We ran r²SCAN on Fe5Ni7 (C2/m) and found that its formation energy relative to the convex hull is 46 meV atom⁻¹, its E_coh per atom is 4.72 eV per atom, its density of states at the Fermi energy is 0.64 per eV per atom, its unenhanced Sommerfeld coefficient γ is 18.2 mJ/(mol K²) and its mass per unit volume is 8.60 g cm⁻³.

We ran r²SCAN on HfPd6Ag (P4/mmm) and found that its formation energy relative to the convex hull is 20 meV atom⁻¹, its E_coh per atom is 4.71 eV per atom, its density of states at the Fermi energy is 0.79 per eV per atom, its unenhanced Sommerfeld coefficient γ is 14.88 mJ/(mol K²), its mass per unit volume is 12.24 g cm⁻³ and its E_form (SOC) is -0.478 eV per atom.

We ran PET-OMAD-S (machine-learned potential) on barium thioaluminate (BaAl2S4) (I422, #97) and found that its lowest zone-center optical phonon frequency (negative if imaginary) is 41.55 cm^-1, its direction-averaged CLTE at 300 K is 15.88 ppm/K, its CTE perpendicular to c at 300 K is 23.28 ppm/K, its linear expansion coefficient α_∥c at 300 K is 1.078 ppm/K, its mean Gruneisen parameter ⟨γ⟩ (300 K) is 1.062 and its molar heat capacity at constant pressure and 300 K is 155.33 J/(mol K).

We ran r²SCAN on Y6CuZn5 intermetallic (Immm, #71) and found that its formation energy relative to the convex hull is 7 meV atom⁻¹, its E_coh per atom is 3.35 eV per atom, its density of states at the Fermi energy is 0.82 per eV per atom, its unenhanced Sommerfeld coefficient γ is 23.0 mJ/(mol K²) and its mass per unit volume is 5.72 g cm⁻³.

When strontium hafnium tin oxide (Sr2HfSnO6) (P2_1/c, #14) is calculated with r²SCAN, the phonon entropy at 50 K is 16 J/(mol K), the phonon entropy at 100 K is 62 J/(mol K), the phonon entropy at 200 K is 156 J/(mol K), the phonon entropy at 298 K is 230 J/(mol K), the phonon entropy at 600 K is 385 J/(mol K) and the phonon entropy at 1000 K is 507 J/(mol K).

When calcium silver phosphide (CaAgP) (P-62m, #189) is calculated with r²SCAN, the isochoric molar heat capacity at 50 K is 22.8 J/(mol K), the isochoric molar heat capacity at 100 K is 47.1 J/(mol K), the isochoric molar heat capacity at 200 K is 65.4 J/(mol K), the isochoric molar heat capacity at 298 K is 70.2 J/(mol K), the isochoric molar heat capacity at 600 K is 73.8 J/(mol K) and the isochoric molar heat capacity at 1000 K is 74.4 J/(mol K).

We ran r²SCAN on Ta6WRh intermetallic (Pm-3, #200) and found that its formation energy relative to the convex hull is 26 meV atom⁻¹, its E_coh per atom is 7.83 eV per atom, its density of states at the Fermi energy is 0.75 per eV per atom, its unenhanced Sommerfeld coefficient γ is 14.08 mJ/(mol K²), its mass per unit volume is 16.43 g cm⁻³ and its E_form (SOC) is -0.190 eV per atom.

We ran r²SCAN on lithium dihydrogen phosphate (LiH2PO4) (Pna2_1, #33) and found that its phonon entropy at 50 K is 8.0 J/(mol K), its phonon entropy at 100 K is 26.4 J/(mol K), its phonon entropy at 200 K is 66.4 J/(mol K), its phonon entropy at 298 K is 102.4 J/(mol K), its phonon entropy at 600 K is 192.0 J/(mol K) and its phonon entropy at 1000 K is 275.2 J/(mol K).

We ran r2SCAN, quasi-harmonic to first order, at constant pressure, with the electrons' part, if any on Ag2BeGeO4 (I-4, #82) and found that its heat capacity at constant pressure at 300 K (r2SCAN) is 152.0 J/(mol K).

When Mg3HfTi2Pt6 intermetallic (Cmmm, #65) is calculated with PBEsol+DMFT, the Sommerfeld coefficient γ is 32.77 mJ/(mol K²).

When Pd4CuIn intermetallic (P3m1, #156) (on the lattice of Ag4CuIn) is calculated with PBEsol+DMFT, the Sommerfeld coefficient γ is 13.446 mJ/(mol K²).

When sodium protactinium sulfide (Na5PaS5) (C2/m, #12) is calculated with r²SCAN, the isochoric molar heat capacity at 50 K is 70 J/(mol K), the isochoric molar heat capacity at 100 K is 167 J/(mol K), the isochoric molar heat capacity at 200 K is 236 J/(mol K), the isochoric molar heat capacity at 298 K is 256 J/(mol K), the isochoric molar heat capacity at 600 K is 270 J/(mol K) and the isochoric molar heat capacity at 1000 K is 273 J/(mol K).

We ran r2SCAN+rVV10 on rubidium lead bromide (Rb4PbBr6) (R-3c, #167) and found that its phonon entropy at 50 K is 143 J/(mol K), its phonon entropy at 100 K is 298 J/(mol K), its phonon entropy at 200 K is 477 J/(mol K), its phonon entropy at 298 K is 585 J/(mol K), its phonon entropy at 600 K is 776 J/(mol K) and its phonon entropy at 1000 K is 915 J/(mol K).

We ran r²SCAN on LaCoGa2 intermetallic (Cmcm, #63) and found that its formation energy relative to the convex hull is 162 meV atom⁻¹, its E_coh per atom is 4.04 eV per atom, its density of states at the Fermi energy is 0.58 per eV per atom, its unenhanced Sommerfeld coefficient γ is 5.44 mJ/(mol K²) and its mass per unit volume is 7.49 g cm⁻³.

When scandium titanium germanide (ScTiGe) (P4/nmm, #129) is calculated with PBEsol+DMFT, the Sommerfeld coefficient γ is 7.350 mJ/(mol K²).

We ran r²SCAN on Mg6Ag3Zn (P21/m) and found that its formation energy relative to the convex hull is 27 meV atom⁻¹, its E_coh per atom is 2.17 eV per atom, its density of states at the Fermi energy is 0.27 per eV per atom, its unenhanced Sommerfeld coefficient γ is 6.3 mJ/(mol K²) and its mass per unit volume is 4.78 g cm⁻³.